Simulation summary

formula  symmetry  method  basal-plane ρλ [10⁻¹⁶ Ω m²]  c-axis resistivity scaling figure of merit (ρ0λ) [10⁻¹⁶ Ω m²]
BaPdAg2  R-3m  r²SCAN  14.26  35.56
ZrTiN2  R-3m  GGA-PBEsol  7.054  6.442